With r2SCAN+rVV10, we obtain for the (100) surface of Ir8Co (I4/mmm) (8.0 Å film) a work function of 4.98 eV. With r²SCAN, we obtain for the (001) surface of Rb2Zn2As2Br (I4/mmm) a work function of 5.64 eV. With r²SCAN, we obtain for the (116) surface of NiPtS2 (I4122) (no spin) a work function of 5.31 eV. With HSE, we obtain for the (010) surface of Fe4Co (Fmmm) (5.9 Å film) a work function of 4.92 eV. Calculations on a tetragonal CoNiAl2(001) slab (P4/mmm) (a half-occupied layer of Ni termination above Al) with r²SCAN yield a work function of 4.25 eV. Calculations on a FeB-type YPt(210) slab (Pt termination above Y) with r²SCAN yield a work function of 3.39 eV. With r²SCAN, we obtain for a cubic Na11Li5Ba14N6(100) slab (F-43m) (Ba termination above N) a work function of 2.39 eV. With r²SCAN, we obtain for the (110) surface of Sc5PtNi4 (P4/mmm) (8.9 Å film) a work function of 3.53 eV. Calculations on a monoclinic Cr4Nb9S16(20-1) slab (C2) with r²SCAN yield a work function of 4.27 eV. With HISS, we obtain for a trigonal Au5In2Sb2(11-20) slab (P-3m1) (6.1 Å film) (remark: doubtful: the cell's symmetry or starting geometry may have kept it from a lower structure) a work function of 4.76 eV. With GGA-PBEsol, we obtain for a tetragonal MgPt2Be2(100) slab (P42/mnm) a work function of 3.53 eV. Calculations on a D03 LaMg3(110) slab with r²SCAN yield a work function of 3.57 eV. Calculations on a trigonal Ta6CN2(11-22) slab (P312) with GGA-PBEsol yield a work function of 3.89 eV. Calculations on an orthorhombic LaAu(001) slab (Pnma) (LaAu termination above LaAu) with r²SCAN yield a work function of 2.84 eV. With r²SCAN, we obtain for a monoclinic TaGaAs(20-1) slab (C2/m) a work function of 4.18 eV. Calculations on a tetragonal Fe4RhSi(110) slab (P4/mmm) with r²SCAN yield a work function of 4.75 eV.